First-principles data

Task: estimate the r2SCAN+rVV10 result for C₂₈H₈F₁₀S₄ (P1̄, no. 2).
Answer: B/G 2.62, longitudinal elastic wave velocity (vl) 3.61 km s⁻¹, shear wave velocity 1.82 km s⁻¹, average acoustic velocity 2.04 km s⁻¹, Debye temperature θD 270 K and minimum phonon thermal conductivity 0.80 W/(m·K)

Q: What does r2SCAN+rVV10 give for monoclinic CuAl(001)/cubic TiC(100)?
A: The work of separation (WoS) is 2.41 J/m2, the minimum distance across the interface d_min is 1.91 Å and the contact potential difference Φ(film) − Φ(substrate) is -0.129 eV.

Q: What does DFT-r2SCAN give for PdY₂Zn₂ (C2/m, no. 12)?
A: The C46 is 10.4 GPa.

Task: estimate the r2SCAN+rVV10 result for Bi₂Cl₇Li (P1̄, no. 2).
Answer: mean Bader atomic volume of lithium 4.2 Å³, mean Bader atomic volume of bismuth 20.3 Å³ and mean Bader atomic volume of chlorine 31.9 Å³

Q: What does r2SCAN+rVV10 give for InLiO₄Sn (P4₁22, no. 91)?
A: The magnetization M is 0.00 μB per atom.

Task: estimate the DFT-r2SCAN result for FePd₁₂Sc₃ (P4/mmm, no. 123).
Answer: closest Fe–Pd contact distance 2.72 Å, Pd–Pd nearest-neighbor distance 2.72 Å and closest Sc–Pd contact distance 2.79 Å

Task: estimate the r2SCAN+rVV10 result for Cl₆IrRbSr (P312, no. 149).
Answer: me* in the ab plane 5.7 m₀ and me*[001] 3.0 m₀

Q: What does DFT-r2SCAN give for Mg6Ni16Ge7 (Fm-3m)?
A: The cell volume per atom is 12.9 A^3/atom.

Task: estimate the DFT-r2SCAN result for V₄W₃ (I4/mmm, no. 139).
Answer: bulk modulus 243 GPa

Q: What does DFT-r2SCAN give for GeLa₄OZn (Cmcm, no. 63)?
A: The mean Bader atomic volume of lanthanum is 25.9 Å³, the mean Bader atomic volume of zinc is 35.5 Å³, the mean Bader atomic volume of germanium is 38.7 Å³ and the mean Bader atomic volume of oxygen is 12.9 Å³.

Task: estimate the DFT-r2SCAN result for AgNi₂Y₃ (P4/mmm, no. 123).
Answer: yttrium 4d occupation number per atom 2.2, mean energy of the filled yttrium 4d states measured from the Fermi level -2.03 eV, nickel 3d occupation number per atom 8.9, mean energy of the filled nickel 3d states measured from the Fermi level -1.83 eV, silver 4d occupation number per atom 9.7 and mean energy of the filled silver 4d states measured from the Fermi level -5.30 eV

Q: What does DFT-r2SCAN give for Ag₂LaSr (Amm2, no. 38)?
A: The ρλ product along the least favorable axis is 29.5 ×10⁻¹⁶ Ω m².